Calculated properties

Formula & Symmetry & Case & Theory & Result \\
\hline
C5H12N2S & P21/c & under 0.5 GPa pressure & GW (G0W0 from PBEsol) & theoretical smallest valence-to-conduction band gap at the same k-point 6.453 eV \\
Ta5CoRu5Pt & Imm2 & - & SevenNet-l3i5 (machine-learned potential) & K0 251 GPa \\